Calculated properties

With HSE06 + SOC, we obtain for conduction-band electrons in NiSi64 in P-43m a maximum S²σ/τ at 300 K of 9.9 ×10¹⁰ W/(m K² s), a maximum S²σ/τ at 600 K of 27 ×10¹⁰ W/(m K² s) and a maximum S²σ/τ at 900 K of 51 ×10¹⁰ W/(m K² s). Calculations on the (100) surface of ThCuAsO in P4/nmm (7.9 Å film) with SG4 yield a specific surface energy of 1.45 J m⁻². With r2SCAN+rVV10, we obtain for Fm-3m MgO(100) on Cmce Ba2PdF6(100) a work of separation of 0.862 J m⁻², a minimum distance across the interface d_min of 1.99 Å and a dipole-induced potential shift at the interface of -0.0699 eV. With r2SCAN+rVV10, we obtain for In (101)/Ta-ended TaB2 (0001) a work of separation of 3.21 J m⁻², a work of adhesion (lesser of the work of separation and twice the metal surface energy) of 1.03 J m⁻², a θc of 0 deg and an interfacial distance of 2.40 Å. With DFT (PBEsol), we obtain for Ni5V in C2/m (+1.5% [001] uniaxial strain, lateral dimensions fixed) a density of states within about 0.2 eV of the Fermi energy of 1.051 states/eV per atom, an energy difference ΔE with respect to the unstrained lattice of 2.883 meV/atom and an axial stress under uniaxial loading (tensile positive) of 5.595 GPa. Calculations on an AuPdY2(10-1) slab in P21/m (Au termination above Y) with DFT (r2SCAN) yield a mean in-plane tensile surface stress of 0.6 N/m. With PET-OMat-S+D3(BJ) (machine-learned potential), we obtain for half-Heusler TiPtGe in F-43m an E_form of -0.85 eV per atom. Calculations on Ca2Pt3O8 (0001) [R-3m] on a HfS2 (0001) [P-3m1] substrate with r2SCAN+rVV10 yield a work of separation of 0.49 J m⁻², a minimum distance across the interface d_min of 3.06 Å and a dipole-induced potential shift at the interface of -1.76 eV.